Formula, Symmetry, Case, Method, Remark, Result
tetragonal TaIr, "P4/mmm, tetragonal", -, HSE06 hybrid DFT, -, density of states within about 0.2 eV of the Fermi level 0.608 states/eV per atom; mean Fermi velocity 7.464 10⁵ m/s
monoclinic TeSe5, "C2, monoclinic", for T = 600 K, r2SCAN+rVV10, -, median speed (heat carriers along the best direction) 1.5 km/s; median lifetime (heat carriers along the best direction) 3.9 ps
triclinic Ag8TeSe3, "P1, triclinic", -, PET-OMAD-S+D3(BJ) (machine-learned potential), doubtful: it relaxed to a cell whose proportions differ from the given one's by over 8%, shear modulus (Hill average) 16.88 GPa; Young's modulus (Hill average) 47.52 GPa; highest zone-centre vibration of the computed cell 207.2 cm⁻¹; energy of mixing from Ag2Te and Ag2Se in the P212121 structure 2.265 meV/atom; Poisson's ratio (Hill average) 0.407; longitudinal speed of sound in a polycrystal 3.440 km/s
orthorhombic MgZrInGa, "Pmmm, orthorhombic", -, r2SCAN meta-GGA, -, field gradient Vzz (Mg) 1.49 ×10²¹ V/m²; field gradient's asymmetry (Mg) 0.23; quadrupole coupling size (Mg) 7.19 MHz; highest NQR line (Mg) 2.13 MHz; field gradient Vzz (Zr) 0.56 ×10²¹ V/m²; field gradient's asymmetry (Zr) 0.47
tetragonal SrCu4In2, "I4/mcm, tetragonal", -, r2SCAN meta-GGA, -, unscreened plasma energy of free electrons 4.55 eV; least unscreened plasma energy over polarisations 4.32 eV; lowest plasmon 10.97 eV; plasmonic quality −ε1/ε2 at 633 nm 0.21; sunlight absorbed by an opaque piece 36 %; daylight through a 10 nm film 30 %
ZnNiAl4O8, R3m, -, r2SCAN+U, -, "rms displacement at 298 K (Zn, c) 0.067 Å; rms displacement at 298 K (Zn, perpendicular to c) 0.065 Å; rms displacement at 298 K (Ni, c) 0.064 Å; rms displacement at 298 K (Ni, perpendicular to c) 0.071 Å; rms displacement at 298 K (Al, c) 0.061 Å; rms displacement at 298 K (Al, perpendicular to c) 0.060 Å"
PbSb2Te4, R-3m, -, r2SCAN+rVV10, -, formation energy -0.23 eV per atom
trigonal CsMnVCl6, "P312, trigonal", "neutral H in an interstitial position, 27-atom supercell, referenced to the pure elements", GAM, doubtful: it includes the strain energy of another functional's geometry, formation energy 0.46 eV
ErS on CdTe(001), -, -, r2SCAN with HSE06 band edges, this method failed its lab check; 4f levels left out, electron barrier 0.59 eV; hole barrier 0.66 eV
monoclinic Sr2GaWO6, "P2_1/c, monoclinic", -, r2SCAN+U, -, Curie temperature 18 K; mean field temperature 23 K; Curie Weiss temperature 23 K; magnon bandwidth 24 meV; spin wave stiffness 59 meV Å²; exchange stiffness 0.19 pJ/m
tetragonal CsKCa2Bi2, "P4mm, tetragonal", -, r2SCAN+rVV10, -, hole mass (in the ab plane) 2.3 m_e; hole mass (along c) 13 m_e
tetragonal FeCoSn4, "I422, tetragonal", "(101) slab, terminated by a half layer of Sn, with Sn and Co beneath", r2SCAN meta-GGA, -, work function 4.25 eV
LaAgAl4, C2/m, -, r2SCAN meta-GGA, -, nearest neighbours (Ag–Al) 2.55 Å; nearest neighbours (La–Al) 3.19 Å
monoclinic Mg3FeCl8, "C2/m, monoclinic", -, r2SCAN+U+rVV10, -, calculated band gap 3.26 eV
K2PtCl6-type rubidium hexachlorotitanate, -, -, r2SCAN+SOC, -, r2SCAN gap with the coupling 2.39 eV
Zn9Li, P4/mmm, -, MACE-MPA-0 (machine-learned potential), -, formation energy -0.04 eV per atom
tetragonal Y2Pd2O5, "P4_2/m, tetragonal", -, r2SCAN meta-GGA, -, vibrational free energy (50 K) 61 meV/atom; vibrational free energy (100 K) 59 meV/atom; vibrational free energy (200 K) 49 meV/atom; vibrational free energy (298 K) 32 meV/atom; vibrational free energy (600 K) -59 meV/atom; vibrational free energy (1000 K) -236 meV/atom
cubic Pr21Fe8C12Bi7, "Fm-3m, cubic", -, r2SCAN meta-GGA, -, field gradient Vzz (Fe) 3.77 ×10²¹ V/m²; field gradient's asymmetry (Fe) 0.25; field gradient Vzz (C) 1.30 ×10²¹ V/m²; field gradient's asymmetry (C) 0.75
cubic Cs2NaPuCl6, "Fm-3m, cubic", -, r2SCAN+U, -, "band centre from the valence band top (filled shells, Cl 3p) -2.73 eV"
monoclinic C4H14N12O2, "P2_1/c, monoclinic", -, r2SCAN+rVV10, -, energy above hull 245 meV/atom; cohesive energy 4.11 eV/atom; density 1.73 g/cm³
Ti4MoTe4, I4/m, -, r2SCAN meta-GGA, -, log moment slope with log volume 1.91; hydrostatic bulk modulus 42.9 GPa
tetragonal Al2SbAs, "I-42d, tetragonal", hole self-trapping, r2SCAN+rVV10, no self-trapped carrier was found, trapping energy 0.00 eV
Zn3WN4, Pmn21, holes, HSE06+SOC, -, Seebeck coefficient at 600 K (doping 1e+18 per cm³) 642 μV/K; Seebeck coefficient at 600 K (doping 1e+19 per cm³) 444 μV/K; Seebeck coefficient at 600 K (doping 1e+20 per cm³) 257 μV/K; Seebeck coefficient at 600 K (doping 1e+21 per cm³) 122 μV/K
hexagonal MnPtSi, "P-6m2, hexagonal", -, r2SCAN meta-GGA, -, calculated band gap 0.00 eV
orthorhombic Ti3NbGaGe7, "Imm2, orthorhombic", (001) slab, r2SCAN meta-GGA, -, surface energy 1.18 J/m²
zinc aluminate spinel, "Fd-3m, cubic", -, GW (G₀W₀@r2SCAN), -, calculated band gap 7.21 eV
trigonal TiSnBO3N, "P3, trigonal", -, r2SCAN meta-GGA, -, formation energy -2.21 eV per atom
AgCu2SbSe4, I-42m, interstitial Mg, "the study of a defect (r2SCAN, against HSE06's band edges)", -, "defect's formation energy in mid-gap, under the growth that favours it 1.67 eV; interstitial's formation energy in mid-gap, from its element -1.02 eV"
orthorhombic CaPdP2O7, "Imma, orthorhombic", "N substituting for O, lattice site 4e (0, 0.25, 0.66), growth environment where the defect forms most readily", r2SCAN with HSE06 band edges, further charges may be stable, formation energy with Fermi level in mid gap 3.36 eV
tetragonal RuPt2NiAl4, "I4/mmm, tetragonal", "neutral Ru-on-Ni antisite, 32-atom supercell, referenced to the pure elements", r2SCAN+rVV10, -, formation energy -0.70 eV
trigonal Y3SiS2, "P-3m1, trigonal", -, r2SCAN meta-GGA, -, reflectance (450 nm) 30 %; reflectance (550 nm) 34 %; reflectance (633 nm) 38 %; reflectance (650 nm) 38 %
orthorhombic PdAg, "Pmmn, orthorhombic", -, r2SCAN meta-GGA, -, plasma frequency 5.68 eV; rms Fermi velocity 7.77 ×10⁵ m/s; resistivity times mean free path 12.5 ×10⁻¹⁶ Ω m²; lowest plasma frequency 5.55 eV; highest plasma frequency 5.83 eV; resistivity times mean free path along best axis 10.9 ×10⁻¹⁶ Ω m²